Within GGA-PBE, NbRu3O8 (Cmmm) is found to have a conventional cell volume (Z = 2) of 262.6 Å³.
Within MACE-MPA-0 (machine-learned potential), Sr2HfZrO6 (Pmm2) is found to have a unit cell volume of 145.7 Å³, a number of formula units Z of 1 and a volume per atom of 14.57 Å³.
Within r²SCAN, SrCaHg2Sn2 (P3m1) is found to have a unit cell volume of 166.6 Å³, a number of formula units Z of 1 and a volume per atom of 27.76 Å³.
SrTiO3 (Imma) was studied in r²SCAN, where its volume of the conventional unit cell equals 238.3 Å³ and its number of formula units Z equals 4.